Simulation summary

crystal, symmetry, functional, width of hyperbolic range [eV], mean interband ε2 from 800 to 2500 nm
hexagonal Ni2SbTe, P-6m2, r2SCAN meta-GGA, 0.00, 48
tetragonal CuPd4Ba2Sb3, P-4m2, r2SCAN meta-GGA, 0.00, 22
Cu3In, I4/mmm, r2SCAN meta-GGA, 0.00, 2.5
La5PtAg2, Pbam, r2SCAN meta-GGA, 0.00, 45
rhombohedral ZnCuCa2, R3m, r2SCAN+rVV10, 0.00, 20
orthorhombic Ga8Pt3Pd2, Cmmm, r2SCAN meta-GGA, 0.00, 43
Ca2Pt4Ga3As, P-4m2, r2SCAN meta-GGA, 0.00, 51
orthorhombic GaPt5Mg2, Pbam, r2SCAN meta-GGA, 0.00, 40
orthorhombic Ag3MgBa4, Pmm2, r2SCAN meta-GGA, 0.00, 32
La3Pd3Cu2, Cmcm, r2SCAN meta-GGA, 0.00, 42
orthorhombic Cu2MgSi, Cmcm, r2SCAN meta-GGA, 0.00, 24
orthorhombic Al2Zn9Y3, Immm, r2SCAN meta-GGA, 0.00, 46
rhombohedral ordered Sr0.5Ca0.5Sn3, R-3m, r2SCAN meta-GGA, 0.00, 63
tetragonal Pt3TiCa2Si4, P-4m2, r2SCAN meta-GGA, 0.00, 30
hexagonal Sn6Au3Ba2, P-62m, r2SCAN meta-GGA, 0.00, 37
tetragonal ordered Zr0.5Ti0.5N, I41/amd, r2SCAN meta-GGA, 0.00, 3.3